{"formula": "CeIn3 (Pm-3m, AuCu3 type, approximate value)", "source": "measured", "Sommerfeld coefficient [mJ/(mol K²)]": 130}
{"formula": "Pd (1.2 to 4.2 K)", "source": "measured", "Sommerfeld coefficient [mJ/(mol K²)]": 9.41}
{"formula": "V2Zr (Fd-3m, cubic C15 Laves, retained cubic phase, separated from mixed-phase samples)", "source": "measured", "Sommerfeld coefficient [mJ/(mol K²)]": 69}
{"formula": "Nb0.65Zr0.35 (polycrystal, arc-melted, annealed at 1000 C)", "source": "measured", "Sommerfeld coefficient [mJ/(mol K²)]": 9.5}